{"formula": "intermetallic SmPtAl", "sg": "Pnma", "xc": "DFT (r2SCAN)", "ΔSC (no 4f moments) [meV]": 0.18, "superconducting gap spread without 4f moments [%]": 30, "superconducting penetration depth λL (4f moments omitted) [nm]": 74, "superconducting coherence length without 4f magnetic moments [nm]": 280, "renormalized Sommerfeld coefficient γ0(1 + λep) [mJ/(K² mol of formula units)]": 6.6, "density of states at the Fermi level for both spins [per eV per atom]": 0.60}